DFT results

rhombohedral Pb2AsAt (No. 166) | r2SCAN+rVV10 | real part of the dielectric function at 633 nm: 27 | imaginary permittivity ε″ at 633 nm: 26
monoclinic Pt2Te (No. 12) | DFT-r2SCAN | real part of the dielectric function at 633 nm: -8.1 | imaginary permittivity ε″ at 633 nm: 21
orthorhombic PtCu5Ga2 (No. 55) | DFT-r2SCAN | real part of the dielectric function at 633 nm: -8.9 | imaginary permittivity ε″ at 633 nm: 13
hexagonal Sr5Ga5Si (No. 187) | DFT-r2SCAN | real part of the dielectric function at 633 nm: 0.68 | imaginary permittivity ε″ at 633 nm: 22
tetragonal Sc2CoInC (No. 123) | DFT-r2SCAN | real part of the dielectric function at 633 nm: 3.3 | imaginary permittivity ε″ at 633 nm: 17
hexagonal HfIrGe (No. 189) | DFT-r2SCAN | real part of the dielectric function at 633 nm: 13 | imaginary permittivity ε″ at 633 nm: 18
VCuZn (I4mm) | DFT-r2SCAN | real part of the dielectric function at 633 nm: 4.4 | imaginary permittivity ε″ at 633 nm: 22
BaLaIr (P-3m1) | r2SCAN+rVV10 | real part of the dielectric function at 633 nm: 1.8 | imaginary permittivity ε″ at 633 nm: 4.2